Computed values

cubic barium boride in Pm-3m, n-type carriers
functional: HSE06 + spin-orbit coupling
Seebeck coefficient at 300 K and a carrier concentration of 1e+18 cm⁻³: -418 uV/K
Seebeck coefficient at 300 K and a carrier concentration of 1e+19 cm⁻³: -226 uV/K
Seebeck coefficient at 300 K and a carrier concentration of 1e+20 cm⁻³: -75 uV/K

orthorhombic ScIrSi in Pnma, hole carriers
functional: r2SCAN + spin-orbit coupling
remark: The undoped crystal's own electrons and holes change the coefficient by 10 μV/K or more up to 10²¹ per cm³ at 300 K, up to 10²¹ at 600 K and up to 10²¹ at 900 K, and the second set's often at heavier doping and lower temperature too. Those values, of which some even have their sign reversed, hang on the overlap, and on giving electrons and holes the same relaxation time. HSE06 gives these bands no gap
Seebeck coefficient at 300 K and a carrier concentration of 1e+18 cm⁻³: -7 uV/K
Seebeck coefficient at 300 K and a carrier concentration of 1e+19 cm⁻³: -7 uV/K
Seebeck coefficient at 300 K and a carrier concentration of 1e+20 cm⁻³: -6 uV/K
Seebeck coefficient at 300 K and a carrier concentration of 1e+21 cm⁻³: -1 uV/K

orthorhombic lanthanum(III) iodide in Cmcm, hole carriers
functional: r2SCAN + spin-orbit coupling
Seebeck coefficient at 300 K and a carrier concentration of 1e+18 cm⁻³: 451 uV/K
Seebeck coefficient at 300 K and a carrier concentration of 1e+19 cm⁻³: 258 uV/K
Seebeck coefficient at 300 K and a carrier concentration of 1e+20 cm⁻³: 100 uV/K
Seebeck coefficient at 300 K and a carrier concentration of 1e+21 cm⁻³: 30 uV/K

monoclinic YTa3N6 in P21/m, hole carriers
functional: HSE06 + spin-orbit coupling
Seebeck coefficient at 300 K and a carrier concentration of 1e+18 cm⁻³: 452 uV/K
Seebeck coefficient at 300 K and a carrier concentration of 1e+19 cm⁻³: 264 uV/K
Seebeck coefficient at 300 K and a carrier concentration of 1e+20 cm⁻³: 127 uV/K
Seebeck coefficient at 300 K and a carrier concentration of 1e+21 cm⁻³: 48 uV/K